Cu2Al2SeS3 [C2, #5], copper vacancy by r2SCAN with HSE06 band edges => transition level ε(0/−) measured from the VBM 0.16 eV, transition level ε(0/−) measured down from the CBM 2.69 eV
CaAgP (calcium silver phosphide) [P-62m, #189], erbium atom occupying a calcium lattice site by HSE06 (remark: 4f levels left out) => transition level ε(+/0) measured from the VBM 0.15 eV, transition level ε(+/0) measured down from the CBM 0.00 eV
2H-WS2, tin atom occupying a sulfur lattice site by HSE06 => transition level ε(+/0) measured from the VBM 0.00 eV, transition level ε(+/0) measured down from the CBM 1.59 eV, transition level ε(0/−) measured from the VBM 0.67 eV, transition level ε(0/−) measured down from the CBM 0.92 eV, transition level ε(−/2−) measured from the VBM 1.19 eV, transition level ε(−/2−) measured down from the CBM 0.40 eV
GaAlN2 [P3m1], N vacancy, site 1b at 1/3 2/3 0.87 by r2SCAN with HSE06 band edges => transition level ε(3+/2+) measured from the VBM 0.44 eV, transition level ε(3+/2+) measured down from the CBM 3.77 eV, transition level ε(2+/+) measured from the VBM 0.45 eV, transition level ε(2+/+) measured down from the CBM 3.76 eV, transition level ε(+/0) measured from the VBM 3.54 eV, transition level ε(+/0) measured down from the CBM 0.67 eV